According to HSE06 with spin–orbit coupling, the Cd0.9375Mg0.0625S/In0.75Ga0.25P interface, pseudomorphic on Cd0.9375Mg0.0625S(110) has a VBO (Cd0.9375Mg0.0625S − In0.75Ga0.25P) of -1.047 eV, a calculated E_g(Cd0.9375Mg0.0625S) of 2.231 eV and a calculated E_g(In0.75Ga0.25P) of 1.367 eV.
According to a dielectric-dependent hybrid with spin–orbit coupling, the PbTiO3/CaSn0.75Ge0.25O3 interface, pseudomorphic on CaTiO3(001) has a VBO (PbTiO3 − CaSn0.75Ge0.25O3) of 2.12 eV, a calculated E_g(PbTiO3) of 2.16 eV and a calculated E_g(CaSn0.75Ge0.25O3) of 5.07 eV.
According to a dielectric-dependent hybrid with spin–orbit coupling, La0.5Y0.5InO3/SrZrO3 on SrZrO3(001) has a VBO (La0.5Y0.5InO3 − SrZrO3) of 0.639 eV, a calculated E_g(La0.5Y0.5InO3) of 4.697 eV and a calculated E_g(SrZrO3) of 5.925 eV.
At the a dielectric-dependent hybrid with spin–orbit coupling level, β-Al0.5Ga1.5O3/β-Al1.25Ga0.75O3 on β-Al1.25In0.25Ga0.5O3(−201) (remark: this method failed a lab check: barrier for holes) shows a VBO (β-Al0.5Ga1.5O3 − β-Al1.25Ga0.75O3) of 0.248 eV.
According to HSE06 with spin–orbit coupling, Hg0.375Zn0.625S/In0.25Ga0.75As on Ge(110) has a VBO (Hg0.375Zn0.625S − In0.25Ga0.75As) of -1.180 eV, a calculated E_g(Hg0.375Zn0.625S) of 1.799 eV and a calculated E_g(In0.25Ga0.75As) of 0.977 eV.
According to HSE06 with spin–orbit coupling, Ge/GaAs0.3125P0.625Sb0.0625 on Ge(110) has a VBO (Ge − GaAs0.3125P0.625Sb0.0625) of 0.649 eV, a calculated E_g(Ge) of 0.716 eV and a calculated E_g(GaAs0.3125P0.625Sb0.0625) of 1.55 eV.
At the a dielectric-dependent hybrid with spin–orbit coupling level, the PbHfO3/YScO3 interface, pseudomorphic on PrScO3(001) shows a VBO (PbHfO3 − YScO3) of 0.784 eV, a calculated E_g(PbHfO3) of 3.424 eV and a calculated E_g(YScO3) of 6.354 eV.
According to a dielectric-dependent hybrid with spin–orbit coupling, Ba0.5Sr0.5Hf0.5Ti0.5O3/NaTaO3 on AgNbO3(001) has a VBO (Ba0.5Sr0.5Hf0.5Ti0.5O3 − NaTaO3) of 0.152 eV, a calculated E_g(Ba0.5Sr0.5Hf0.5Ti0.5O3) of 4.511 eV and a calculated E_g(NaTaO3) of 4.345 eV.
At the a dielectric-dependent hybrid with spin–orbit coupling level, the β-Al0.75In0.5Ga0.75O3/β-Al0.75Ga1.25O3 interface, pseudomorphic on β-Ga2O3(−201) (remark: this method failed a lab check: barrier for holes) shows a VBO (β-Al0.75In0.5Ga0.75O3 − β-Al0.75Ga1.25O3) of 0.403 eV.